non-crystalline Te-Ge-Sb (28 at.% Ge and 9 at.% Sb, balance Te)
functional: r2SCAN+rVV10
remark: a learned potential made the glass
phonon heat capacity Cv(100 K) in the harmonic approximation: 0.180 J/(g K)
phonon heat capacity Cv(150 K) in the harmonic approximation: 0.201 J/(g K)
phonon heat capacity Cv(200 K) in the harmonic approximation: 0.210 J/(g K)
phonon heat capacity Cv(250 K) in the harmonic approximation: 0.215 J/(g K)
phonon heat capacity Cv(300 K) in the harmonic approximation: 0.217 J/(g K)
phonon heat capacity Cv(400 K) in the harmonic approximation: 0.220 J/(g K)

Bi2Pd2Ca (space group P2_1/m, #11)
functional: r²SCAN
V/N: 25 Å³/atom